Formula, Space group, Method, Result
La1 N4 Zr2, Fd-3m, DFT-r2SCAN, volume of the conventional unit cell (56 atoms) 857.4 Å³
Mg2Cd2S3Se, C2, DFT-r2SCAN, volume of the conventional unit cell 793.6 Å³; number of formula units Z 4; volume per atom 24.80 Å³
niccolite (NiAs), -, DFT-PBE, volume of the conventional unit cell 58.41 Å³; number of atoms in the cell 4
RbSc(SeO3)2, P63mc, vdW-DF2, volume of the conventional unit cell (Z = 2) 352.4 Å³; volume per atom 17.62 Å³
C3 Nb2 W2, C2/m, DFT-r2SCAN, volume of the conventional unit cell (14 atoms) 166.2 Å³; volume per atom 11.87 Å³
chalcopyrite CdGeAs2, I-42d, AM05, volume of the conventional unit cell 404.6 Å³; number of atoms in the cell 16; volume per atom 25.29 Å³
Ba2 Na1 O1 Sb1, P4/mmm, DFT-r2SCAN, volume of the conventional unit cell 143.5 Å³; number of formula units Z 1
Mo1 Ti2 Zn1, Fm-3m, DFT-PBEsol, volume of the conventional unit cell 241.8 Å³; number of atoms in the cell 16